Simulation summary

Within optB88-vdW, ZrNiGa (P63/mmc) is found to have a unit-cell volume (6 atoms) of 95.97 Å³.
V2AlB6 (R3m) was studied in DFT (r2SCAN), where its volume of the unit cell (hexagonal axes) equals 224.4 Å³ and its number of atoms in the cell equals 27.
Li2PdGa (F-43m) was studied in optB88-vdW, where its volume of the conventional unit cell (16 atoms) equals 229.7 Å³.
Hg2ZnTe3 (P3m1) was studied in Stillinger-Weber (force field), where its volume of the conventional unit cell (Z = 1) equals 190.6 Å³.
CsTl2NbSe4 (I-42m) was studied in vdW-DF-cx, where its volume of the conventional unit cell equals 532.4 Å³, its number of atoms in the cell equals 16 and its volume per atom equals 33.27 Å³.
NbPb2S5Se (P3m1) was studied in rev-vdW-DF2, where its unit cell volume equals 206.2 Å³, its number of formula units Z equals 1 and its volume per atom equals 22.91 Å³.
Within DFT (r2SCAN), LiInSn4 (P4/mmm) is found to have a volume of the unit cell of 315.5 Å³, a number of formula units Z of 2 and a volume per atom of 26.29 Å³.
Within DFT (PBE), PrIrPtB (P3212) is found to have a unit-cell volume (Z = 3) of 206.2 Å³ and a volume per atom of 17.18 Å³.
Within r2SCAN+rVV10, BiScTe3 (R3m) is found to have a unit cell volume (hexagonal axes) of 1965 Å³ and a number of formula units Z of 12.
La6SnSb (P4/mmm) was studied in DFT (r2SCAN), where its conventional cell volume equals 254.6 Å³ and its number of formula units Z equals 1.
Within DFT (r2SCAN), Sc3RuZn2 (P4/mmm) is found to have a unit cell volume of 106.7 Å³ and a number of atoms in the cell of 6.
hexagonal FeInO3 was studied in DFT (r2SCAN), where its conventional cell volume equals 117.3 Å³, its number of atoms in the cell equals 10 and its volume per atom equals 11.73 Å³.
Within DFT (r2SCAN), NiCo4Te10 (C2/m) is found to have a volume of the unit cell of 678.6 Å³, a number of atoms in the cell of 30 and a volume per atom of 22.62 Å³.
AgAl5 (P2/m) was studied in MS-PBEl, where its volume of the unit cell equals 99.12 Å³, its number of formula units Z equals 1 and its volume per atom equals 16.52 Å³.
IrAsTe (P213) was studied in DFT (r2SCAN), where its volume of the conventional unit cell (Z = 4) equals 238.8 Å³.
CsBi (P212121) was studied in r2SCAN+rVV10, where its volume of the unit cell equals 788.3 Å³, its number of atoms in the cell equals 16 and its volume per atom equals 49.27 Å³.
Within HSE12, Cu2Cr3TaS8 (R-3m) (remark: not the ground state) is found to have a unit cell volume (hexagonal axes, Z = 3) of 747.6 Å³ and a volume per atom of 17.80 Å³.
GeSi3O8 (C2/m) was studied in MACE-MPA-0 (machine-learned potential), where its unit-cell volume (24 atoms) equals 203.7 Å³.
Ge3Si6C (Cm) was studied in MACE-MPA-0 (machine-learned potential), where its cell volume V equals 378.8 Å³ and its number of formula units Z equals 2.
HfAl3B8 (P6/mmm) was studied in DFT (PBEsol), where its volume of the conventional unit cell (Z = 1) equals 105.5 Å³.
orthoferrite YbFeO3 was studied in r2SCAN+U, where its volume of the conventional unit cell (Z = 4) equals 220.8 Å³.
Within DFT-LDA, CsNaPdSi2 (P-6m2) is found to have a unit-cell volume of 170.1 Å³ and a number of atoms in the cell of 5.
Within DFT (PBEsol), CdSn2Se3 (P-3m1) is found to have a volume of the unit cell (6 atoms) of 149.6 Å³ and a volume per atom of 24.94 Å³.
TlAgCdSe2 (R3m) was studied in r2SCAN+rVV10, where its cell volume V (hexagonal axes) equals 404.8 Å³ and its number of formula units Z equals 3.
NaAg2AlCl6 (R3) was studied in DFT (PBEsol), where its unit cell volume (hexagonal axes, Z = 3) equals 657.3 Å³.
Within DFT (PBEsol), ZrCu2Ga (Fm-3m) is found to have a cell volume V of 232.1 Å³ and a number of formula units Z of 4.
Within optB88-vdW, TlInP2Se6 (P-1) is found to have a cell volume V (20 atoms) of 544.8 Å³ and a volume per atom of 27.24 Å³.
Pd6Cu2Ag (P-6m2) was studied in DFT (r2SCAN), where its conventional cell volume (Z = 1) equals 131.9 Å³.
Within r2SCAN+rVV10, PtSe2 (R-3m) is found to have a unit cell volume (hexagonal axes) of 204.7 Å³ and a number of formula units Z of 3.
Within DFT (r2SCAN), Pd3Al (I4/mmm) is found to have a cell volume of 116.5 Å³ and a number of formula units Z of 2.
Within DFT (PBEsol), CuIn2AsSe2 (I-4m2) is found to have a unit-cell volume (Z = 2) of 305.2 Å³.
ZrRu4Al3 (P4/mmm) was studied in DFT (PBEsol), where its cell volume V (8 atoms) equals 113.1 Å³.